Simulation summary

Formula	Symmetry	System	Functional	a-axis κph within one 100 nm crystallite [W/m-K]	κL ∥ b (within one 100 nm grain) [W/m-K]	κL along c in a single 100 nm grain [W/m-K]
scheelite-type europium(II) molybdate	-	evaluated at temperature T = 300 K	r2SCAN	2.6	2.6	2.5
ordered BaTe0.25S0.75	Cmmm	evaluated at temperature T = 600 K	r2SCAN+rVV10	1.1	0.91	1.1
PaS2I	Pmmn	evaluated at temperature T = 600 K	r2SCAN+rVV10	2.2	1.7	0.38
dibarium trisilicate (Ba2Si3O8)	P21/c	evaluated at temperature T = 600 K	r2SCAN	0.99	1.5	0.85
LaHf2F11	Ibam	evaluated at temperature T = 300 K	r2SCAN	1.3	1.1	0.67
ZnSnSbP	Cc	evaluated at temperature T = 600 K	r2SCAN+rVV10	3.3	3.2	3.2
Sr5NbN5	Pbcm	evaluated at temperature T = 300 K	r2SCAN	1.9	1.7	2.3
barium holmium tantalate (Ba2HoTaO6)	I4/m	evaluated at temperature T = 300 K	r2SCAN	2.2	2.2	2.3